| Formula | Symmetry | System | Method | Result |
|---|---|---|---|---|
| HgMg4S5 | I-4, no. 82 | - | vdW-DF2 | median energy of the optical transitions 6.348 eV |
| gallium sesquiselenide | Pnma, no. 62 | - | mBEEF | median energy of the optical transitions 5.612 eV |
| AlGaSSe2 | Pmm2, no. 25 | superlattice period 2 + 2 | RS-DDH | median energy of the optical transitions 7.327 eV |
| disodium peroxide | P4_2/mnm, no. 136 | - | r2SCAN | median energy of the optical transitions 8.773 eV |
| O4Sr3Zn | Amm2, no. 38 | - | r2SCAN | median energy of the optical transitions 7.856 eV |
| CuSiPS | R3m | on the lattice of CuSiAsS | PBEsol | median energy of the optical transitions 3.822 eV |
| tungsten sulfide tetrachloride | P-1, no. 2 | - | r2SCAN+rVV10 | median energy of the optical transitions 4.792 eV |
| Cd2Hg2SSe3 | Pm, no. 6 | - | r2SCAN | median energy of the optical transitions 3.605 eV |
| magnesium telluride | P4_2/mnm, no. 136 | under uniaxial strain of +0.5% in the [100] direction | PBEsol | median energy of the optical transitions 4.907 eV; energy relative to the unstrained cell 0.029 meV/atom; uniaxial stress, positive in tension 0.059 GPa |
| CsICl6 | R-3m | - | DD-RSH-CAM | median energy of the optical transitions 6.785 eV |
| Cu2MgSSe3Si | Cm, no. 8 | constrained to the Cu2MnSiSSe3 lattice | r2SCAN | median energy of the optical transitions 5.648 eV |